Simulation summary

crystal, symmetry, method, maximum clamped-ion Pockels coefficient [pm/V]
CaAg₂SiTe₄, No. 121, r2SCAN and r2SCAN+rVV10, 5.03
BaSr₂In₂O₆, No. 107, DFT-r2SCAN, 0.24